AMSET without the carriers' screening of phonons (r2SCAN's bands fitted to HSE06's, with spin-orbit coupling) predicts that Cu2InAlSe2S2 (P1) has a POP share of the total electron scattering rate at 600 K (pure crystal) of 95 %, an AMSET n-type PF_best/PF_worst at 600 K and the optimal doping for the best axis of 1.2, a peak n-type thermoelectric power factor S²σ at 600 K along the most favorable axis, from AMSET of 6.5 μW/(cm K²), a σ (AMSET, ne = 10¹⁹ cm⁻³, T = 600 K) of 169 S/cm and an AMSET-calculated mobility at 600 K for an electron concentration of 10¹⁹ cm⁻³ of 106 cm²/Vs.